Simulation summary

compound & symmetry & system & functional & remark & energy of substitution [eV] \\
\hline
orthorhombic Pb$_{3}$SnS$_{2}$Se$_{2}$ & Pmm2, #25 & P-for-Se substitution (next to 6 Pb), substitution level 1/8 & TM & doubtful: it includes the strain energy of another functional's geometry & 1.65 \\